Computed values

Compound	Symmetry	System	Theory	Remark	Result
Cs2YNpO6	R-3m	-	r2SCAN meta-GGA	-	formation energy -2.8 eV/atom
KUO2(NO3)3	C2/c	K diffusion via vacancies, ion charge: 1, path: the easiest	HSE06 on a learned potential's paths	-	migration barrier 1.28 eV
tin diselenide (0001) (P-3m1)/potassium cuprate(III) (010) (Cmcm) stack	-	-	r²SCAN+rVV10 with HSE06 band edges	-	valence offset (film less substrate) 0.277 eV; conduction offset (film less substrate) -1.40 eV
Zr3Cu3Zn8	Immm	-	r2SCAN meta-GGA	-	resistivity times mean free path along worst axis 22.6 ×10⁻¹⁶ Ω m²
(001)-oriented Pd2Au3 surface	Cmcm	-	r2SCAN meta-GGA	-	work function 5.3 eV
Ca3RhGe3	Cmcm	-	r2SCAN meta-GGA	-	formation energy -0.7 eV/atom
Y5SbBi4	Immm	-	r2SCAN meta-GGA	-	formation energy -1.2 eV/atom
Ca2MgCr2O8·2H2O	P-1	-	r²SCAN+U	-	net magnetic moment 0.1 μB/atom
AgCuAl2S4	I-42m	-	r2SCAN meta-GGA	-	lattice thermal conductivity in its best direction at 300 K by the Boltzmann equation in r2SCAN 4.06 W/(m K)
Sr3Fe2O5	Immm	temp. 300 K	r²SCAN+U	-	frequency below which heat is carried (50%) 75 cm-1; frequency below which heat is carried (90%) 220 cm-1
(0001)-oriented MnPt2Sn4 surface	R-3m	9.1 Å thick film	PET-OMat-S (machine-learned potential)	-	surface energy 0.5 J/m2
ordered YSBr0.5I0.5	Pmm2	in the unit cell of Sc2S2BrI	r²SCAN+D3(BJ)	without LO-TO splitting	highest zone-center phonon frequency 404 cm-1